First-principles data

hybrid DFT (HSE06) run on clinoenstatite (MgSiO3) in P21/c, Li on Mg's site, site 4e at 0.24 0.01 0.46 (remark: further charges may be stable) finished: zero phonon line (electron capture at charge 0) = 5.69 eV, relaxation energy (electron capture at charge 0) = 1.47 eV, mean phonon energy (electron capture at charge 0) = 85 meV, lower bound on the Huang Rhys factor (electron capture at charge 0) = 17.3, classical barrier to nonradiative capture (electron capture at charge 0) = 3.03 eV, emission peak if radiative (electron capture at charge 0) = 4.22 eV
DFT (r2SCAN) run on CoRhZnGa in F-43m (remark: metallic, and in good metals electrons carry most of the heat) finished: bulk over shear modulus = 2.13, longitudinal sound speed = 5.36 km/s, transverse sound speed = 2.88 km/s, mean sound speed = 3.21 km/s, Debye temperature = 409 K, minimum lattice thermal conductivity = 1.1 W/(m K)
hybrid DFT (HSE06) run on MnPt3Sb8 in R-3 (remark: not the ground state; doubtful: it includes the strain energy of another functional's geometry) finished: energy of formation = -0.44 eV per atom
HSE06+SOC run on defect chalcopyrite cadmium gallium telluride in I-4, holes finished: highest power factor over relaxation time (300 K) = 5.9 ×10¹⁰ W/(m K² s), highest power factor over relaxation time (600 K) = 19 ×10¹⁰ W/(m K² s), highest power factor over relaxation time (900 K) = 35 ×10¹⁰ W/(m K² s)